When ordered Hf0.25Zr0.75 in Pmmn is calculated with r2SCAN, the interband ε2 (0.5 eV) is 30, the interband ε2 (0.75 eV) is 55, the interband ε2 (1 eV) is 41, the interband ε2 (1.25 eV) is 38, the interband ε2 (1.5 eV) is 35 and the interband ε2 (2 eV) is 29.

When PtTi3Se6 (platinum titanium selenide) in R-3 is calculated with r2SCAN, the interband ε2 (0.5 eV) is 54, the interband ε2 (0.75 eV) is 40, the interband ε2 (1 eV) is 23, the interband ε2 (1.25 eV) is 14, the interband ε2 (1.5 eV) is 12 and the interband ε2 (2 eV) is 12.

When TaCuAu4 intermetallic in P4/mmm is calculated with r2SCAN, the interband ε2 (0.5 eV) is 73, the interband ε2 (0.75 eV) is 67, the interband ε2 (1 eV) is 46, the interband ε2 (1.25 eV) is 27, the interband ε2 (1.5 eV) is 20 and the interband ε2 (2 eV) is 13.

When La2Ni4Ga3Ge (lanthanum nickel gallium germanide) in P-4m2 is calculated with r2SCAN, the interband ε2 (3 eV) is 9.9 and the interband ε2 (5 eV) is 8.1.